{"formula": "PuPdCl6", "sg": "C2/m, no. 12", "xc": "r²SCAN+rVV10", "theoretical band gap [eV]": 0.85}